Calculated properties

TiMnNa<sub>2</sub>F<sub>8</sub> (Cmmm) was studied in r2SCAN+U shifted to the HSE06 gap, where its refractive index at long wavelengths equals 1.51, its electronic permittivity equals 2.27, its refractive index at 589 nm equals 1.55, its birefringence at long wavelengths equals 0.112, its birefringence at 589 nm equals 0.189 and its Abbe number equals 8.7.
Within r2SCAN+rVV10 shifted to the HSE06 gap, C<sub>11</sub>H<sub>11</sub>NO<sub>5</sub> (P-1) is found to have a refractive index at long wavelengths of 1.77, an electronic permittivity of 3.14, a refractive index at 589 nm of 1.83, a birefringence at long wavelengths of 0.311, a birefringence at 589 nm of 0.376 and a Abbe number of 17.
tellurium tetrafluoride (C2/c) was studied in r2SCAN+rVV10 shifted to the HSE06 gap, where its refractive index at long wavelengths equals 1.59, its electronic permittivity equals 2.54, its refractive index at 589 nm equals 1.61, its birefringence at long wavelengths equals 0.142, its birefringence at 589 nm equals 0.151 and its Abbe number equals 45.
Rb3AgF4 (Pmn21) was studied in r2SCAN shifted to the HSE06 gap, where its refractive index at long wavelengths equals 1.50, its electronic permittivity equals 2.26, its refractive index at 589 nm equals 1.51, its birefringence at long wavelengths equals 0.006, its birefringence at 589 nm equals 0.007 and its Abbe number equals 62.
Within r2SCAN+rVV10 shifted to the HSE06 gap, C<sub>8</sub>H<sub>16</sub>N<sub>4</sub>S<sub>2</sub> (P-1) is found to have a refractive index at long wavelengths of 1.76, an electronic permittivity of 3.11, a refractive index at 589 nm of 1.82, a birefringence at long wavelengths of 0.261, a birefringence at 589 nm of 0.327 and an onset of direct absorption at 1 per μm of 2.70 eV.
cesium hydrogen monofluorophosphate (P-1) was studied in r2SCAN shifted to the HSE06 gap, where its refractive index at long wavelengths equals 1.51, its electronic permittivity equals 2.28, its refractive index at 589 nm equals 1.52, its birefringence at long wavelengths equals 0.076, its birefringence at 589 nm equals 0.079 and its Abbe number equals 82.
Within r2SCAN shifted to the HSE06 gap, BaEuInNbO6 (F-43m) is found to have a refractive index at long wavelengths of 2.07, an electronic permittivity of 4.28, a refractive index at 589 nm of 2.15, a Abbe number of 11, an onset of direct absorption at 1 per μm of 2.87 eV and a calculated onset above band gap of 0.03 eV.
GaMnMgO<sub>4</sub> (P4<sub>1</sub>22) was studied in r2SCAN+U shifted to the HSE06 gap, where its refractive index at long wavelengths equals 1.94, its electronic permittivity equals 3.75, its refractive index at 589 nm equals 1.98, its birefringence at long wavelengths equals 0.158, its birefringence at 589 nm equals 0.180 and its Abbe number equals 26.